With HSE06, we obtain for the Sc_Hf–F_i pair in baddeleyite-type hafnia (remark: Sc_Hf–F_i(0) can rearrange into a lower defect; the host may rearrange around Sc_Hf–F_i(0); Sc_Hf–F_i can rearrange into a lower defect; shallow levels aren't counted) a maximum stable charge of 0 e.
With HSE06, we obtain for the Ag_Zn–Cl_S pair in zinc-blende ZnS (remark: shallow levels aren't counted) a maximum stable charge of 1 e and a minimum stable defect charge q of 0 e.
With HSE06, we obtain for the O_C–V_Si pair in 4H-silicon carbide (P6_3mc, #186) (remark: shallow levels aren't counted) a maximum stable charge of 1 e and a minimum stable defect charge q of -2 e.
With HSE06, we obtain for the Fe_Ga–V_N pair in hexagonal gallium(III) nitride (remark: shallow levels aren't counted) a maximum stable charge of 3 e and a minimum stable defect charge q of -1 e.